Simulation summary

GGA-PBE run on TiSi5C6 in R3, no. 146 finished: conventional cell volume (hexagonal axes, Z = 3) = 393.5 Å³
r2SCAN+rVV10 run on Cu4Zn3Ga2 in R-3m finished: cell volume V (hexagonal axes) = 362.6 Å³, number of formula units Z = 3
PET-OMat-S (machine-learned potential) run on CoAuZn2 in P4/mmm, no. 123 finished: cell volume = 55.94 Å³, number of atoms in the cell = 4, volume per atom = 13.99 Å³
r2SCAN+rVV10 run on YFeI in P-3m1, no. 164 finished: unit cell volume (Z = 2) = 157.9 Å³
r2SCAN+rVV10 run on K2TeI6 in P4/mnc, no. 128 finished: unit-cell volume = 743.6 Å³, number of atoms in the cell = 18
r2SCAN+SOC run on Ca3Zn2Ga in P4/mmm, no. 123 finished: volume of the conventional unit cell = 145.9 Å³, number of formula units Z = 1
r²SCAN run on NiPS in P2_1, no. 4 finished: volume of the conventional unit cell = 373.4 Å³, number of formula units Z = 8
r2SCAN+rVV10 run on CoPdBr5 in C2/c finished: unit cell volume = 705.6 Å³, number of formula units Z = 4
GGA-PBEsol run on PbTi2SnO6 in P4/mmm finished: unit cell volume (10 atoms) = 119.3 Å³, volume per atom = 11.93 Å³
r2SCAN+rVV10 run on La2SnSbTe2 in P-4m2 finished: cell volume V (6 atoms) = 186.7 Å³
r²SCAN run on TaGa in P2_13, no. 198 finished: unit cell volume = 134.4 Å³, number of formula units Z = 4
PET-OMat-S (machine-learned potential) run on InAlN2 in I4_1/amd, no. 141 finished: cell volume = 173.8 Å³, number of formula units Z = 4